DFT results

| crystal | space group | case | method | result | measured |
|---|---|---|---|---|---|
| MnBi₄ | Cmmm, No. 65 | - | r²SCAN | theoretical density 9.49 g/cm³; cohesive energy 2.39 eV per atom; density of states at the Fermi level 0.51 per eV per atom | - |
| NiO | P63/mmc | - | r²SCAN+U | theoretical density 6.74 g/cm³; formation energy with respect to competing phases 41 meV atom⁻¹ | NiO (cubic, Fm-3m): density 6.67 g/cm³ (298 K) |
| CaPdAs | I4₁md, No. 109 | wavelength: 633, thickness: 10 | GGA-PBEsol | lowest principal plasma energy 3.46 eV; reflectance at 633 nm 48 %; plasmonic quality factor −ε_1/ε_2 at 633 nm 0.19; lightness L* 74; a* (CIE 1976 L*a*b*) 2; b* 3 | - |
| LaNiSi | I4₁md, No. 109 | - | r²SCAN+rVV10 | theoretical density 6.18 g/cm³; formation energy with respect to competing phases -13 meV atom⁻¹; cohesive energy 5.39 eV per atom; density of states at the Fermi level 0.80 per eV per atom | - |
| PdCdBi | F4̄3m, No. 216 | - | phonons alone in PBEsol, at 300 K | 300 K mean free path of conduction electrons 12.3 nm | - |
| LiAlTe₂ | P2₁/c, No. 14 | - | r²SCAN+rVV10 | theoretical density 4.25 g/cm³; cohesive energy 3.35 eV per atom | - |
| B1 HfC | - | - | r²SCAN+rVV10 | mean atomic volume 12 Å³ per atom | - |
| LiPd | P6̄m2, No. 187 | - | GGA-PBEsol | stiffness matrix element C13 40.25 GPa; stiffness matrix element C33 138.4 GPa; stiffness matrix element C44 23.81 GPa; VRH Poisson's ratio 0.317; polycrystalline longitudinal sound velocity 4.548 km/s; transverse elastic wave velocity in the polycrystal 2.356 km/s | - |